Measurements on FePO4 (P3121) find a density of 3.02 g/cm³ (α, trigonal). At the DFT (PBE) level, α-iron phosphate in P3121 shows a ρ of 2.77 g/cc and a cohesive energy of the solid of 5.31 eV/atom.

At the DFT (r2SCAN) level, RbSeO2F in P21/m shows a ρ of 3.53 g/cc, an energy above the convex hull of competing phases of -33 meV atom⁻¹ and a cohesive energy of the solid of 3.62 eV/atom.

At the DFT (r2SCAN) level, TaVO2(PO4)2 in P4/n (no spin) shows a ρ of 4.68 g/cc and a cohesive energy of the solid of 6.00 eV/atom.

According to r²SCAN+U+rVV10, Lu6CoI12 in R-3 has a ρ of 6.48 g/cc and an energy above the convex hull of competing phases of 54 meV atom⁻¹.

At the r²SCAN+rVV10 level, K3PtAs in Cmcm shows a ρ of 4.03 g/cc, an energy above the convex hull of competing phases of 138 meV atom⁻¹, a cohesive energy of the solid of 2.70 eV/atom and a total density of states (TDOS) at E_F of 0.19 per eV per atom.

Experiment gives PbS (Fm-3m) a density of 7.6 g/cm³ (galena) and a cohesive energy of 135.9 kcal/mol (NaCl type). At the DFT (r2SCAN) level, galena (lead sulfide) in Fm-3m shows a ρ of 7.45 g/cc, an energy above the convex hull of competing phases of -367 meV atom⁻¹ and a cohesive energy of the solid of 3.55 eV/atom.

At the DFT (r2SCAN) level, LaAuZnGe in Amm2 shows a ρ of 9.08 g/cc, an energy above the convex hull of competing phases of 0 meV atom⁻¹, a cohesive energy of the solid of 3.93 eV/atom and a total density of states (TDOS) at E_F of 0.42 per eV per atom.

At the DFT (r2SCAN) level, Y2Rh3Sn5 in Ibam shows a ρ of 8.28 g/cc, an energy above the convex hull of competing phases of 76 meV atom⁻¹, a cohesive energy of the solid of 4.77 eV/atom and a total density of states (TDOS) at E_F of 0.42 per eV per atom.

At the DFT (r2SCAN) level, MnVSe2 in R-3m shows a ρ of 5.65 g/cc, an energy above the convex hull of competing phases of 68 meV atom⁻¹ and a cohesive energy of the solid of 4.17 eV/atom.

As measured, Ti2GaN (P63/mmc) has a density of 5.75 g/cm³ (hexagonal, calculated from lattice parameters). According to DFT (r2SCAN), Ti2GaN in P63/mmc has a ρ of 5.78 g/cc, an energy above the convex hull of competing phases of -42 meV atom⁻¹, a cohesive energy of the solid of 5.57 eV/atom and a total density of states (TDOS) at E_F of 0.41 per eV per atom.

According to r²SCAN+rVV10, BaSF in Cmce has a ρ of 4.46 g/cc and a cohesive energy of the solid of 5.02 eV/atom.

At the DFT (r2SCAN) level, Li7N2F in R-3m shows a ρ of 1.86 g/cc, an energy above the convex hull of competing phases of 73 meV atom⁻¹ and a cohesive energy of the solid of 3.07 eV/atom.

At the DFT (r2SCAN) level, tetragonal dysprosium niobate shows a ρ of 7.18 g/cc and an energy above the convex hull of competing phases of -115 meV atom⁻¹.

At the DFT (r2SCAN) level, Mn4Ni3Be3Si2 in P-6m2 shows a ρ of 5.85 g/cc, a cohesive energy of the solid of 4.26 eV/atom and a total density of states (TDOS) at E_F of 0.33 per eV per atom.

According to DFT (PBE), Y8Th3Co6Cd2 in Cm has a ρ of 7.23 g/cc, an energy above the convex hull of competing phases of 94 meV atom⁻¹, a cohesive energy of the solid of 4.60 eV/atom and a total density of states (TDOS) at E_F of 0.95 per eV per atom.

According to DFT (r2SCAN), GeOsS in Pmn21 has a ρ of 10.21 g/cc and a cohesive energy of the solid of 5.28 eV/atom.

According to r²SCAN+rVV10, LuPdTe in F-43m has a ρ of 9.77 g/cc, an energy above the convex hull of competing phases of 387 meV atom⁻¹, a cohesive energy of the solid of 4.73 eV/atom and a total density of states (TDOS) at E_F of 0.62 per eV per atom.

According to DFT (r2SCAN), KRuO3 in Pn-3 has a ρ of 4.44 g/cc, an energy above the convex hull of competing phases of 0 meV atom⁻¹ and a cohesive energy of the solid of 4.55 eV/atom.

Experiment gives MgCl2·6H2O (C2/m) a density of 1.569 g/cm³ (bischofite). According to r²SCAN+D3, bischofite (MgCl2·6H2O) has a ρ of 1.66 g/cc and an energy above the convex hull of competing phases of 1 meV atom⁻¹.

At the DFT (r2SCAN) level, TiMo3Mn2B4 in Amm2 shows a ρ of 7.62 g/cc, an energy above the convex hull of competing phases of 23 meV atom⁻¹, a cohesive energy of the solid of 5.85 eV/atom and a total density of states (TDOS) at E_F of 0.40 per eV per atom.

According to DFT (r2SCAN), NaHfON in R-3m has a ρ of 7.67 g/cc and a cohesive energy of the solid of 5.98 eV/atom.

At the DFT (r2SCAN) level, FrUNbO6 in P41 shows a ρ of 6.72 g/cc and an energy above the convex hull of competing phases of 12 meV atom⁻¹.

According to r²SCAN+rVV10, ZnSn2Cl6 in P2/c has a ρ of 3.40 g/cc, an energy above the convex hull of competing phases of 34 meV atom⁻¹ and a cohesive energy of the solid of 3.08 eV/atom.

At the r²SCAN+rVV10 level, lithium orthoniobate in C2/m shows a ρ of 3.48 g/cc and a cohesive energy of the solid of 5.51 eV/atom.